1. tetragonal Sn<sub>2</sub>Pd<sub>9</sub>Y (P4/mmm): r2SCAN unscreened Drude ħω_p 2.92 eV, smallest principal Drude plasma energy ħω_p 2.55 eV, localized surface plasmon resonance quality factor −ε<sub>1</sub>/ε<sub>2</sub> at 633 nm 0.14, solar absorptance at zero transmittance 40 %, T<sub>lum</sub> (film thickness 10 nm) 17 %, width of the energy range where the principal components of Re ε differ in sign 0.00 eV